First-principles data

Calculations on wurtzite BeSe with DFT-r2SCAN (remark: signs depend on the cell's orientation) yield a second-order non-linear optical coefficient d33 of 5.53 pm/V and a second-order non-linear optical coefficient d31 of -1.40 pm/V.

Calculations on LiVCoAl in F-43m (+2.4% biaxial strain in the (001) plane, other dimensions held) with PET-OMat-S (machine-learned potential) yield an energy difference ΔE with respect to the unstrained lattice of 12.64 meV atom⁻¹ and a mean in-plane stress σ$_{∥}$ (positive = tensile) of 6.668 GPa.

Calculations on AgMnTeO6 in P-31c with DFT-r2SCAN yield a first-neighbor distance r(Mn–O) of 1.89 Å, a first-neighbor distance r(Te–O) of 1.93 Å and a first-neighbor distance r(Ag–O) of 2.30 Å.

With r²SCAN+U, we obtain for perovskite TiSmO$_{3}$ an electron effective mass m* of 2.70 m₀.

With DFT-r2SCAN, we obtain for Pt$_{4}$Eu$_{5}$ in Pnma, no. 62 a volume per atom of 25.3 Å³ per atom.

With r²SCAN+rVV10, we obtain for InSn2Bi in I-42d a L* value of 73, a CIE a* of 0.00, a yellowness (b*) of -1 and a colour coordinate C* (CIELAB) of 1.

With mBEEF, we obtain for Cr$_{2}$Nb$_{2}$VTi$_{2}$ in C2/m, no. 12 (remark: doubtful: it includes the strain energy of another functional's geometry) an alloy formation enthalpy from the C2/m parent compounds Ti$_{3}$Nb$_{2}$Cr$_{2}$ and V$_{3}$Nb$_{2}$Cr$_{2}$ of 28.44 meV atom⁻¹.

With DFT-r2SCAN, we obtain for Ag2CoTi2S6 in C2/m a maximum spin moment within an atomic sphere of 0.38 Bohr magnetons.

With HISS+SOC, we obtain for Ca2Mg2PAsI2 in P2/m an electron effective mass m* of 0.30 m₀.

With r²SCAN+rVV10, we obtain for the (011) surface of Ba6As2PN in P21/c (ending in half a plane of Ba over BaAs and, on the other side, ending in half a plane of Ba over Ba) a mean surface energy γ of 0.72 J m-2 and a directionally averaged mean tensile surface stress f of 0.5 N/m.

Calculations on Pt$_{2}$Y$_{6}$Te$_{3}$S in C2/m, no. 12 with r²SCAN+rVV10 yield a mean Bader charge on yttrium atoms of 1.76 e, a mean Bader charge on platinum atoms of -2.40 e, a mean Bader charge on tellurium atoms of -1.41 e and a mean Bader charge on sulfur atoms of -1.56 e.

Calculations on CsGeBrF$_{2}$ in P2$_{1}$/m, no. 11 with r²SCAN+rVV10 yield a volume per atom of 27.1 Å³ per atom.

With r²SCAN+rVV10, we obtain for SnAs$_{2}$Se$_{4}$ in R$\bar{3}$m, no. 166 a rate of change of the band gap with pressure of -74.9 meV/GPa, a theoretical band-gap deformation potential dE_g/d ln V of 2.81 eV, a theoretical direct-gap volume deformation potential a$_{V}$ of 5.71 eV and a bulk modulus −V(∂P/∂V) of 37.6 GPa.

With DFT-r2SCAN, we obtain for the (100) surface of PtSnS in Pca21 (9.2 Å film) (remark: doubtful: this method may have relaxed the cell to another structure than the given one) an E$_{vac}$ − E$_{CBM}$ of 4.59 eV.

With G0W0 from r²SCAN (with r²SCAN's spin-orbit coupling added), we obtain for La$_{2}$S$_{3}$ in P2$_{1}$/m, no. 11 a theoretical G0W0+SOC direct band gap of 2.48 eV and a lowest direct bandgap relative to the fundamental bandgap (one-shot GW with spin-orbit interaction) of 0.00 eV.

With GW (G0W0 from r²SCAN), we obtain for Sr$_{3}$Ge$_{2}$B$_{6}$O$_{16}$ in P$\bar{1}$, no. 2 a theoretical bandgap energy of 8.05 eV.

Calculations on Cu$_{2}$LiCsCl$_{4}$ in I222, no. 23 with r²SCAN+rVV10 shifted to the HSE06 gap yield an absorption threshold for vertical transitions at α = 1 μm⁻¹ of 4.89 eV, a theoretical blueshift of the absorption onset from the bandgap of 0.92 eV, an absorption threshold for vertical transitions at α = 10 μm⁻¹ of 5.12 eV, a direct absorption coefficient at 589 nm of 0.00 per μm and an ideal solar conversion efficiency of a 0.5 micron thick PV cell without phonon-assisted absorption of 0.0 %.

With DFT-r2SCAN, we obtain for Fe5NiPt2 in Pbam a mean Bader atomic volume of iron of 10.8 Å³, a mean Bader atomic volume of nickel of 11.3 Å³ and a mean Bader atomic volume of platinum of 18.8 Å³.

With DFT-r2SCAN, we obtain for Ba2AuSi in Cmcm a partial DOS of Ba 5d states at E$_{F}$ per eV and Ba atom of 0.66, a partial DOS of Au 5d states at E$_{F}$ per eV and Au atom of 0.023 and a partial DOS of Si 3p states at E$_{F}$ per eV and Si atom of 0.31.

With r²SCAN+rVV10 with HSE06 band edges, we obtain for Se-site N in Ga$_{2}$MgSe$_{2}$S$_{2}$ in R$\bar{3}$m, no. 166 a zero-phonon line for electron capture in charge state 0 of 1.76 eV, a reorganisation energy λ for electron capture by a centre of charge 0 of 0.57 eV, an average phonon energy for electron capture in charge state 0 of 33 meV, a Huang–Rhys factor S (lower bound, electron capture, q = 0) of 17.3, a configuration-coordinate crossing-point barrier for electron capture by the 0 charge state of 0.63 eV and a photoluminescence peak energy for radiative recombination of a conduction-band electron with the defect in charge state 0 of 1.19 eV.

Calculations on KNa2As in Fm-3m with PET-OMat-S (machine-learned potential) yield a lowest zone-center optical phonon frequency (negative if imaginary) of 87.55 cm^-1.

With DFT-r2SCAN, we obtain for HfTi3 in Cmcm a volume per atom of 18.6 Å³ per atom.

Calculations on amorphous La61Al29Ba10 oxide with r²SCAN+rVV10 (remark: a learned potential made the glass; this method failed its lab check; its conductivities tend to be low) yield an AF thermal conductivity at 600 K of 0.773 W/m-K.

With DFT-r2SCAN, we obtain for Al$_{4}$Ru$_{3}$Ni (001) in Pmmm, no. 47 (outermost layer Al, subsurface Ru) an electron work function of 4.80 eV.